At the MACE-MPA-0 (machine-learned potential) level, MgCoPI in Pmm2 shows a volume of the unit cell (4 atoms) of 98.13 Å³.
According to DFT-r2SCAN, Mn4Sb3Te in P-6m2 has a volume of the unit cell of 180.4 Å³, a number of atoms in the cell of 8 and a volume per atom of 22.55 Å³.
According to PET-OMat-S+D3(BJ) (machine-learned potential), C7H8Te in P21 (remark: doubtful: it relaxed to a cell whose proportions differ from the given one's by over 8%) has a volume of the unit cell (Z = 2) of 350.2 Å³.
At the DFT-PBE level, AgCuF4 in P21/c shows a volume of the unit cell of 169.0 Å³ and a number of atoms in the cell of 12.
At the r²SCAN+rVV10 level, BaSi2 in P6/mmm shows a volume of the unit cell of 74.37 Å³, a number of atoms in the cell of 3 and a volume per atom of 24.79 Å³.
At the DFT-PBEsol level, InSn in P-1 shows a volume of the unit cell (2 atoms) of 52.20 Å³ and a volume per atom of 26.10 Å³.
At the DFT-r2SCAN level, Be2Hg8Se6Te3S in C2 shows a volume of the unit cell of 1128 Å³, a number of formula units Z of 2 and a volume per atom of 28.20 Å³.
At the r²SCAN+D3(BJ) level, InSiS3 in P-31m shows a volume of the unit cell (Z = 2) of 217.4 Å³ and a volume per atom of 21.74 Å³.
According to MS0, WO3 in Pm-3m has a volume of the unit cell of 55.25 Å³ and a number of atoms in the cell of 4.
According to DFT-r2SCAN, BaPtSe6 in P-1 has a volume of the unit cell (8 atoms) of 274.3 Å³.
At the DFT (LDA) level, 2H-TaS2 shows a volume of the unit cell of 108.5 Å³ and a number of formula units Z of 2.
At the r²SCAN+rVV10 level, Ni3Sn-type LaAl3 in P63/mmc shows a volume of the unit cell of 177.8 Å³, a number of formula units Z of 2 and a volume per atom of 22.22 Å³.